According to r2SCAN, MnNaP in No. 129 has a square root of the c-axis mean-square displacement (MSD) of Na at 298 K of 0.115 angstrom, an rms vibrational amplitude of sodium in a direction perpendicular to c at 298 K of 0.135 angstrom, a square root of the c-axis mean-square displacement (MSD) of Mn at 298 K of 0.097 angstrom, an rms vibrational amplitude of manganese in a direction perpendicular to c at 298 K of 0.083 angstrom, a square root of the c-axis mean-square displacement (MSD) of P at 298 K of 0.092 angstrom and an rms vibrational amplitude of phosphorus in a direction perpendicular to c at 298 K of 0.088 angstrom.
At the r²SCAN+U level, CoNi₂O₈P₂ in No. 4 shows a root mean square displacement (RMSD) of Ni along the crystallographic a axis at 298 K of 0.076 angstrom, a root-mean-square displacement of nickel atoms along b at 298 K of 0.068 angstrom, a square root of the c-axis mean-square displacement (MSD) of Ni at 298 K of 0.071 angstrom, a root mean square displacement (RMSD) of Co along the crystallographic a axis at 298 K of 0.073 angstrom, a root-mean-square displacement of cobalt atoms along b at 298 K of 0.078 angstrom and a square root of the c-axis mean-square displacement (MSD) of Co at 298 K of 0.071 angstrom.
At the r2SCAN level, beta-O₃Te shows a square root of the c-axis mean-square displacement (MSD) of Te at 298 K of 0.047 angstrom, an rms vibrational amplitude of tellurium in a direction perpendicular to c at 298 K of 0.049 angstrom, a square root of the c-axis mean-square displacement (MSD) of O at 298 K of 0.077 angstrom and an rms vibrational amplitude of oxygen in a direction perpendicular to c at 298 K of 0.071 angstrom.
According to r2SCAN, Ge₃Mg₂O₈ in No. 12 has a root mean square displacement (RMSD) of O along the crystallographic a axis at 298 K of 0.071 angstrom, a root-mean-square displacement of oxygen atoms along b at 298 K of 0.065 angstrom and a square root of the c-axis mean-square displacement (MSD) of O at 298 K of 0.070 angstrom.